First-principles data

* NiPd6Zn2 [Fmmm]: DFT-r2SCAN (remark: metallic, and in good metals electrons carry most of the heat) K/μ 2.99, longitudinal elastic wave velocity (v_l) 4.74 km/s, transverse speed of sound 2.28 km/s, Debye velocity 2.56 km/s, Debye temperature θ_D 316 K, κ_L,min 0.89 W m-1 K-1
* CsCuSe2TeZr [Cmcm]: r2SCAN+rVV10 E_hull 22 meV per atom, cohesion energy 4.34 eV/atom, calculated density 5.46 g/cm³, formation energy with SOC -1.201 eV/atom
* Ba6O12Ru2Zn [C2/m]: DFT-r2SCAN C11 162 GPa, C12 47.2 GPa, C13 76.5 GPa, C22 168 GPa, C23 76.2 GPa, C33 182 GPa
* Au3Mg2Rh [Pm]: DFT-r2SCAN first-neighbor distance r(Mg–Au) 2.74 Å, first-neighbor distance r(Mg–Rh) 2.78 Å, first-neighbor distance r(Rh–Au) 2.81 Å
* double perovskite O6SbSr2Y, substitutional erbium impurity at the yttrium site, under the most favorable growth conditions for the defect: r2SCAN with HSE06 band edges (remark: further charges may be stable) energy of formation for net charge 0 with the electron chemical potential at the VBM 0.09 eV
* C3Hf2OZr2 [R-3m], neutral vacancy on the carbon sublattice (next to 6 Hf), 32-atom supercell: DFT-r2SCAN mean radial shift ⟨Δr⟩ of the defect's first neighbours (negative if inward) 0.079 Å, largest atomic shift in the host crystal 0.080 Å
* C5H16N2O10Te2V2 [P-1]: r2SCAN+U+rVV10 electron occupation of the 2p subshell per nitrogen atom 4.0, DOS-weighted average of E − E_VBM over occupied N 2p states -6.81 eV, electron occupation of the 1s subshell per hydrogen atom 0.6, DOS-weighted average of E − E_VBM over occupied H 1s states -5.16 eV, electron occupation of the 3d subshell per vanadium atom 2.9, DOS-weighted average of E − E_VBM over occupied V 3d states -2.98 eV
* BaCl6NaTb [P-31c]: r2SCAN+rVV10 valence-band hole effective mass within the ab plane 15 m₀, hole eff. mass (c direction) 3.5 m₀